Calculated properties

compound & space group & functional & result \\
\hline
TiMn3 & Cm & r2SCAN & E$_{coh}$ 3.67 eV per atom; electronic density of states at the Fermi level N(E$_F$) 0.60 per eV per atom; unenhanced Sommerfeld coefficient γ 5.64 mJ/(mol K²); density 6.25 g/cm^3 \\
In7Bi & I4/mmm & r2SCAN & E$_{coh}$ 2.36 eV per atom; electronic density of states at the Fermi level N(E$_F$) 0.42 per eV per atom; unenhanced Sommerfeld coefficient γ 7.92 mJ/(mol K²); density 7.69 g/cm^3; ΔH$_f$ (incl. SOC) 0.027 eV per atom \\
monoclinic Cs$_3$PaNp$_2$Te$_6$ & C2/m, no. 12 & r2SCAN+rVV10 & E$_{coh}$ 4.18 eV per atom; electronic density of states at the Fermi level N(E$_F$) 0.50 per eV per atom; unenhanced Sommerfeld coefficient γ 14.0 mJ/(mol K²); density 6.38 g/cm^3; ΔH$_f$ (incl. SOC) -1.302 eV per atom \\
tetragonal In$_8$Ga$_5$Sn & I$\bar{4}$, no. 82 & r2SCAN & E$_{coh}$ 2.52 eV per atom; electronic density of states at the Fermi level N(E$_F$) 0.42 per eV per atom; unenhanced Sommerfeld coefficient γ 13.9 mJ/(mol K²); density 6.77 g/cm^3; ΔH$_f$ (incl. SOC) 0.098 eV per atom \\